Computed values

| Formula | Space group | Case | Method | Remark | Result |
|---|---|---|---|---|---|
| As1 Cu1 In2 Se2 | I-4m2 | - | r2SCAN+rVV10 | - | B/G 2.57; v_l 4.08 km s⁻¹; transverse speed of sound 2.06 km s⁻¹; mean sound velocity v_m 2.31 km s⁻¹; Debye temperature (Θ_D) 234 K; theoretical minimum κ_L 0.53 W/m·K |
| SrZn7O8 | P3m1 | gap: HSE06, wavelength: 532, thickness: 500 | r2SCAN with independent particles and HSE06's gap, where absorption reaches 1 per μm | - | threshold energy hν for an absorption coefficient of 1 per micron 2.69 eV |
| Cr(110)/Mg-ended KMgF3(001) interface | - | - | r2SCAN+rVV10 with HSE06 band edges | - | Schottky barrier to the conduction band 3.72 eV |
| zirconium nitride bromide (ZrNBr) | R-3m | missing nitrogen atom (v_N), at the chemical potential limit most favorable to the defect | r2SCAN+rVV10 with HSE06 band edges | further charges may be stable | E_f(q = +3, E_F = E_VBM) -2.78 eV; E_f(q = +2, E_F = E_VBM) -2.44 eV; E_f(q = +1, E_F = E_VBM) -1.60 eV |
| Ag2 Ga1 In1 Se4 | I-4 | silicon incorporated on the gallium sublattice (Si_Ga), at the chemical potential limit most favorable to the defect | r2SCAN+rVV10 with HSE06 band edges | - | E_f(q = +1, E_F = E_VBM) -0.18 eV; E_f(q = 0, E_F = E_VBM) 0.99 eV |
| Pd2 Si3 | P6_3/mmc | uniaxial strain ε = +2.4% along [0001] | r2SCAN+rVV10 | - | average volume per atom 15.8 A^3/atom |
| SrMnGe2O6 | C2/c | - | r2SCAN+U | - | electron DOS effective mass 0.39 mₑ; effective density of states at the conduction band edge at 300 K 6.1e+18 cm^-3; spacing of the two lowest conduction bands in the spin channel of the CBM 1.41 eV; hole effective mass 16 mₑ; m_dh* 9.8 mₑ; effective density of states in the valence band at 300 K 7.8e+20 cm^-3 |
| rock-salt TbAs(100)/cubic GaAs(110) interface | - | - | r2SCAN+rVV10 | - | smallest cross-interface atomic separation 2.49 angstrom; interface dipole (ID) -0.626 eV |